DFT results

Q: What does r2SCAN meta-GGA give for Ta2Cr3Co in R-3m?
A: The states at Fermi level with spin-orbit coupling is 0.75 per eV per atom and the cohesive energy with spin-orbit coupling is 5.00 eV/atom.

Q: What does r²SCAN+rVV10 give for FeTi4Te8 in C2/m?
A: The states at Fermi level with spin-orbit coupling is 0.47 per eV per atom.

Task: estimate the r2SCAN meta-GGA result for Co2NiPtN in P4/mmm.
Answer: states at Fermi level with spin-orbit coupling 0.87 per eV per atom and cohesive energy with spin-orbit coupling 4.76 eV/atom

Q: What does r²SCAN+rVV10 give for K2YbCuCl6 in Fm-3m?
A: The states at Fermi level with spin-orbit coupling is 0.53 per eV per atom.

Q: What does r2SCAN meta-GGA give for CuNiPtS4 in Imma?
A: The states at Fermi level with spin-orbit coupling is 0.24 per eV per atom and the cohesive energy with spin-orbit coupling is 4.08 eV/atom.

Q: What does r²SCAN+rVV10 give for Ba2Pd3ZnSb4 in P-4m2?
A: The states at Fermi level with spin-orbit coupling is 0.35 per eV per atom.

Q: What does r2SCAN meta-GGA give for CsTaNiS3 in P21/m?
A: The states at Fermi level with spin-orbit coupling is 0.08 per eV per atom.

Q: What does r2SCAN meta-GGA give for HfZr2Pd2Cu2As4 in Pm?
A: The states at Fermi level with spin-orbit coupling is 0.38 per eV per atom.

Task: estimate the r²SCAN+rVV10 result for GaSn4Te5 in Immm.
Answer: states at Fermi level with spin-orbit coupling 0.35 per eV per atom

Q: What does r2SCAN meta-GGA give for GdPtSn in P-62m?
A: The states at Fermi level with spin-orbit coupling is 0.29 per eV per atom.

Task: estimate the r2SCAN meta-GGA result for Ir5ZnGa4 in P4/mmm.
Answer: states at Fermi level with spin-orbit coupling 0.14 per eV per atom

Q: What does r2SCAN meta-GGA give for BaCaAu2 in Amm2?
A: The states at Fermi level with spin-orbit coupling is 0.66 per eV per atom.

Task: estimate the r2SCAN meta-GGA result for Mg2PtGa8 in P4/mmm.
Answer: states at Fermi level with spin-orbit coupling 0.34 per eV per atom

Task: estimate the r2SCAN meta-GGA result for Hf3ZrAs2P2 in P3m1.
Answer: states at Fermi level with spin-orbit coupling 0.24 per eV per atom

Q: What does r²SCAN+rVV10 give for YbSiTe3 in R-3?
A: The states at Fermi level with spin-orbit coupling is 0.92 per eV per atom.

Q: What does r2SCAN meta-GGA give for τ-Ta2Ni21B6?
A: The states at Fermi level with spin-orbit coupling is 0.63 per eV per atom and the cohesive energy with spin-orbit coupling is 5.43 eV/atom.

Task: estimate the r2SCAN meta-GGA result for Pt2TiGa in Pmmn.
Answer: states at Fermi level with spin-orbit coupling 0.61 per eV per atom

Q: What does r²SCAN+rVV10 give for La6Sb3Te2Se in C2/m?
A: The states at Fermi level with spin-orbit coupling is 0.41 per eV per atom.

Q: What does r²SCAN+rVV10 give for MgIn12Bi7 in R-3?
A: The states at Fermi level with spin-orbit coupling is 0.37 per eV per atom.

Q: What does r²SCAN+rVV10 give for hexagonal GST-225?
A: The states at Fermi level with spin-orbit coupling is 0.03 per eV per atom.

Task: estimate the r2SCAN meta-GGA result for RhGaSn in F-43m.
Answer: states at Fermi level with spin-orbit coupling 0.50 per eV per atom

Q: What does r2SCAN meta-GGA give for Sc2Ag3Au in P4mm?
A: The states at Fermi level with spin-orbit coupling is 0.34 per eV per atom.

Task: estimate the r2SCAN meta-GGA result for GdYbCd2 in Fm-3m.
Answer: states at Fermi level with spin-orbit coupling 1.43 per eV per atom

Task: estimate the r2SCAN meta-GGA result for Zr5Sb3As in P63/mcm.
Answer: states at Fermi level with spin-orbit coupling 0.64 per eV per atom